{"compound": "ZnBi2F8", "space_group": "C2/m", "method": "r2SCAN meta-GGA", "cell volume V (22 atoms) [Å³]": 317.6}
{"compound": "PtTe (platinum telluride)", "space_group": "R-3m", "method": "optB88-vdW", "unit cell volume (hexagonal axes, 12 atoms) [Å³]": 292.6}
{"compound": "BeH4P2O4", "space_group": "P4_12_12", "method": "r2SCAN+rVV10", "unit cell volume (Z = 4) [Å³]": 475.2}
{"compound": "ordered Cd0.5Zn0.5O", "space_group": "P3m1", "method": "DFT (PBEsol)", "cell volume (4 atoms) [Å³]": 55.76}